Computed values

Zn3Au2Pt (space group C2/c, No. 15) by DFT (r2SCAN) -> nearest-neighbour Pt–Zn distance 2.58 Å, nearest-neighbour Au–Zn distance 2.65 Å
Rh4CaO8 (space group R-3m, No. 166) by DFT (r2SCAN) -> magnetic moment per atom 0.0 μB/atom
AuCs2As (space group Cmcm, No. 63), external pressure of 8 GPa by hybrid DFT (HSE06) -> calculated energy band gap 1.0 eV
ordered Sn0.1Ge0.3Si0.6 (space group I-4m2, No. 119) by hybrid DFT (HSE06) -> mean atomic volume 22 A^3/atom
TlPd3H (space group Pm-3m, No. 221) by DFT (r2SCAN) -> vibrational Helmholtz energy A_vib at 50 K 31 meV per atom, vibrational Helmholtz energy A_vib at 100 K 26 meV per atom, vibrational Helmholtz energy A_vib at 200 K 4 meV per atom, vibrational Helmholtz energy A_vib at 298 K -28 meV per atom, vibrational Helmholtz energy A_vib at 600 K -170 meV per atom, vibrational Helmholtz energy A_vib at 1000 K -417 meV per atom
ZrHf3C4 (space group Pm-3m, No. 221) by r²SCAN with the coupling to phonons -> electronic heat capacity coefficient γel (r2SCAN functional) 2.69 mJ/(mol K²)
ZnPd4Sr2Si3 (space group P-4m2, No. 115) by DFT (r2SCAN) -> plasma energy ħω_p 4.7 eV, Fermi-surface rms of the electron group velocity 0.57 ×10⁶ m/s, electronic density of states N(EF) for both spin directions 0.48 per eV per atom, λ 0.68, transport e-ph coupling strength (λtr) 0.75, phonon energy at which the cumulative transport electron-phonon coupling reaches half its total 9.0 meV
Sc2ZnS4 (space group Fd-3m, No. 227) by PBEsol, with HSE06's band energies -> acoustic-phonon contribution to the hole resistivity, to the nearest 5% 5 %, hole momentum relaxation time 23 fs, hole mobility along the highest-mobility axis (full matrix elements) 48 cm²/Vs, thermopower magnitude at a hole density of 10¹⁸ cm⁻³ from the same model 480 μV K⁻¹, hole density-of-states effective mass (HSE06 bands) 1.22 mₑ, hole weighted mobility μw (mobility × DOS mass^(3/2)) 64 cm²/Vs
Zn2PtLa2 (space group C2/m, No. 12) by DFT (r2SCAN) -> interband ε2 at 3 eV 6.8, interband ε2 at 5 eV 5.2
C6H4N2O2S (space group P21/c, No. 14) by r²SCAN+rVV10 -> mean Bader charge on carbon atoms 0.48 e, mean Bader charge on hydrogen atoms 0.23 e, mean Bader charge on oxygen atoms -1.12 e, mean Bader charge on nitrogen atoms -0.80 e, mean Bader charge on sulfur atoms 0.07 e
Cu4(NH3)(CN2)2 (space group P63mc, No. 186) by DFT (r2SCAN) -> hydrogen electric field gradient (Vzz) 3.35 ×10²¹ V/m², hydrogen electric field gradient (EFG) asymmetry parameter 0.08, absolute value of eQV_zz/h at the hydrogen nucleus 0.231 MHz, highest nuclear quadrupole resonance frequency of hydrogen 0.178 MHz
Ru11AuO48 (space group P1, No. 1) by r²SCAN+rVV10 -> calculated energy band gap 1.1 eV
ZnInGa5 (space group P4/mmm) by DFT (r2SCAN) -> real part of the relative permittivity at 633 nm -46, imaginary part of the dielectric function at 633 nm 25
Nb2Ta4C3 (space group P31m, No. 157) by SevenNet-l3i5 (machine-learned potential) -> mean atomic volume 14 A^3/atom
monoclinic HfSe3(001) on top of cubic Si(100), coincidence cell 2 by r²SCAN+rVV10 -> work of separation (WoS) 1.01 J m-2, shortest distance across the interface 2.37 Å, interface dipole potential 0.430 eV
rock-salt MgSe (space group Fm-3m) by MS1 -> mean atomic volume 21 A^3/atom